Calculated properties

| crystal | space group | system | method | remark | result |
|---|---|---|---|---|---|
| BiInTe$_2$ | R3m, #160 | point defect Te$_{\mathrm{i}}$, defect formation energy minimized over growth conditions | r2SCAN+rVV10 with HSE06 band edges | further charges may be stable; The perfect crystal gains by a distortion that a defect or a carrier set off in another calculation, so it is probably unstable at 0 K, and these numbers are for the undistorted form | formation energy with Fermi level at valence band top (charge 0) 0.75 eV; formation energy with Fermi level at valence band top (charge -2) 0.76 eV |
| Ti$_2$RhIrAs$_2$ | Pm, #6 | point defect N$_{\mathrm{As}}$, 1b site (0.12, 0.5, 0.88), under growth conditions most favorable to the defect | r2SCAN with HSE06 band edges | - | formation energy with Fermi level at valence band top (charge +2) 6.28 eV; formation energy with Fermi level at valence band top (charge 0) 5.85 eV; formation energy with Fermi level at valence band top (charge -1) 6.78 eV; formation energy with Fermi level at valence band top (charge -2) 7.80 eV; formation energy with Fermi level at valence band top (charge -3) 8.93 eV; formation energy with Fermi level at valence band top (charge -4) 10.21 eV |
| wurtzite aluminum arsenide | P6$_3$mc, #186 | point defect Ge$_{\mathrm{As}}$, defect formation energy minimized over growth conditions | r2SCAN with HSE06 band edges | - | formation energy with Fermi level at valence band top (charge 0) 1.29 eV; formation energy with Fermi level at valence band top (charge -1) 1.51 eV |
| palladium selenate | C2/c, #15 | point defect H$_{\mathrm{i}}$, host decomposition products as atomic reservoirs | r2SCAN with HSE06 band edges | - | formation energy with Fermi level at valence band top (charge +1) 0.16 eV; formation energy with Fermi level at valence band top (charge -1) 2.81 eV |
| Mg$_4$TiN$_4$ | P-1, #2 | point defect Ti$_{\mathrm{Mg}}$, Wyckoff position 2i (0.25, 0.74, 0.5), at the chemical potential limit that most favours the defect | r2SCAN with HSE06 band edges | further charges may be stable | formation energy with Fermi level at valence band top (charge +2) -3.10 eV |
| AgIr(SO$_4$)$_2$ | C2/m, #12 | point defect Cl$_{\mathrm{O}}$, 8j site at (0.02, 0.26, 0.29), most favorable growth conditions for the defect | r2SCAN with HSE06 band edges | further charges may be stable | formation energy with Fermi level at valence band top (charge -1) 3.86 eV |
| RbBaScSi$_3$O$_9$ | P2$_1$/c, #14 | point defect Al$_{\mathrm{Si}}$, Wyckoff site 4e at 0.25, 0.75, 0.82, growth conditions giving the lowest defect formation energy | r2SCAN with HSE06 band edges | further charges may be stable | formation energy with Fermi level at valence band top (charge 0) 1.93 eV; formation energy with Fermi level at valence band top (charge -1) 3.80 eV |
| BaMgBiF | P4/nmm, #129 | point defect Va$_{\mathrm{Bi}}$, defect formation energy minimized over growth conditions | r2SCAN+rVV10 with HSE06 band edges | - | formation energy with Fermi level at valence band top (charge +2) 0.26 eV; formation energy with Fermi level at valence band top (charge +1) 0.33 eV; formation energy with Fermi level at valence band top (charge 0) 1.46 eV; formation energy with Fermi level at valence band top (charge -1) 3.01 eV; formation energy with Fermi level at valence band top (charge -2) 5.02 eV |
| Cu$_2$Ga$_2$SeS$_3$ | C2, #5 | point defect Mg$_{\mathrm{Ga}}$, defect formation energy minimized over growth conditions | r2SCAN with HSE06 band edges | - | formation energy with Fermi level at valence band top (charge 0) 1.00 eV; formation energy with Fermi level at valence band top (charge -1) 1.06 eV |
| Mg2HgZnS4 | I-42m | Mg on Zn's site, in the growth that favours it most | r2SCAN with HSE06 band edges | further charges may be stable | formation energy with Fermi level at valence band top (charge +2) -0.16 eV; formation energy with Fermi level at valence band top (charge 0) 0.02 eV |
| Mg3Sb2 | P-3m1 | Al on Mg's site, site 2d at 1/3 2/3 0.37, in the growth that favours it most | r2SCAN+rVV10 with HSE06 band edges | - | formation energy with Fermi level at valence band top (charge +1) 0.01 eV; formation energy with Fermi level at valence band top (charge 0) 0.63 eV |
| Ca2AuSb | Fm-3m | C on Sb's site, in the growth that favours it most | r2SCAN+rVV10 with HSE06 band edges | - | formation energy with Fermi level at valence band top (charge 0) 3.74 eV; formation energy with Fermi level at valence band top (charge -1) 3.74 eV |
| enstatite (magnesium metasilicate) | - | point defect P$_{\mathrm{Si}}$, 8c site (0.05, 0.73, 0.66), most favorable growth conditions for this defect | r2SCAN with HSE06 band edges | - | formation energy with Fermi level at valence band top (charge +1) -3.16 eV; formation energy with Fermi level at valence band top (charge 0) 1.98 eV; formation energy with Fermi level at valence band top (charge -1) 7.77 eV |
| NaLi$_2$CuBr$_4$ | I-42m, #121 | point defect H$_{\mathrm{i}}$, defect formation energy minimized over growth conditions | r2SCAN+rVV10 with HSE06 band edges | - | formation energy with Fermi level at valence band top (charge +1) 0.91 eV; formation energy with Fermi level at valence band top (charge 0) 1.90 eV; formation energy with Fermi level at valence band top (charge -1) 3.68 eV |
| LaInGeS$_4$ | P2$_1$, #4 | point defect Va$_{\mathrm{Ge}}$, defect formation energy minimized over growth conditions | r2SCAN+rVV10 with HSE06 band edges | - | formation energy with Fermi level at valence band top (charge +3) 1.41 eV; formation energy with Fermi level at valence band top (charge +2) 1.40 eV; formation energy with Fermi level at valence band top (charge +1) 1.44 eV; formation energy with Fermi level at valence band top (charge -1) 1.96 eV; formation energy with Fermi level at valence band top (charge -2) 2.52 eV; formation energy with Fermi level at valence band top (charge -3) 5.38 eV |
| silver monofluorophosphate | C2/c, #15 | point defect Ag$_{\mathrm{i}}$, defect formation energy minimized over growth conditions | r2SCAN with HSE06 band edges | further charges may be stable | formation energy with Fermi level at valence band top (charge -1) 3.74 eV |
| dysprosium iodate | P2$_1$/c, #14 | point defect Cl$_{\mathrm{O}}$, 4e site (0.37, 0.66, 0.05), in equilibrium with the decomposition products of the host | r2SCAN with HSE06 band edges | - | formation energy with Fermi level at valence band top (charge +1) 0.03 eV; formation energy with Fermi level at valence band top (charge -1) 5.17 eV |
| strontium yttrium oxide | Cmcm, #63 | point defect Zr$_{\mathrm{Y}}$, defect formation energy minimized over growth conditions | r2SCAN with HSE06 band edges | further charges may be stable | formation energy with Fermi level at valence band top (charge +1) -3.75 eV; formation energy with Fermi level at valence band top (charge 0) 0.32 eV |
| Zn$_2$Ge$_2$As$_3$P | C2, #5 | point defect H$_{\mathrm{i}}$, defect formation energy minimized over growth conditions | r2SCAN with HSE06 band edges | - | formation energy with Fermi level at valence band top (charge +1) 1.06 eV; formation energy with Fermi level at valence band top (charge -1) 2.87 eV |
| Bi25GaO39 | P1 | Si on Ga's site, in the growth that favours it most | r2SCAN with HSE06 band edges | - | formation energy with Fermi level at valence band top (charge +1) -2.01 eV; formation energy with Fermi level at valence band top (charge -1) 4.13 eV |
| Ag$_2$BeSiS$_4$ | I-4, #82 | point defect Si$_{\mathrm{S}}$, defect formation energy minimized over growth conditions | r2SCAN with HSE06 band edges | further charges may be stable | formation energy with Fermi level at valence band top (charge -2) 8.99 eV |
| YCuW2O8 | P-1 | interstitial H, in the growth that favours it most | r2SCAN with HSE06 band edges | - | formation energy with Fermi level at valence band top (charge +1) -0.07 eV; formation energy with Fermi level at valence band top (charge 0) 1.47 eV; formation energy with Fermi level at valence band top (charge -1) 3.17 eV |
| InAl$_2$P$_3$ | Cc, #9 | point defect Sn$_{\mathrm{In}}$, defect formation energy minimized over growth conditions | r2SCAN with HSE06 band edges | further charges may be stable | formation energy with Fermi level at valence band top (charge +1) -1.10 eV; formation energy with Fermi level at valence band top (charge -1) 3.33 eV |
| AgAl$_3$As$_2$Te$_2$ | P-4m2, #115 | point defect As$_{\mathrm{Al}}$, 2f site at (0.5, 0.5, 0.28), at the chemical potential limit giving the lowest defect formation energy | r2SCAN+rVV10 with HSE06 band edges | further charges may be stable | formation energy with Fermi level at valence band top (charge 0) 1.16 eV; formation energy with Fermi level at valence band top (charge -1) 2.43 eV; formation energy with Fermi level at valence band top (charge -2) 3.54 eV |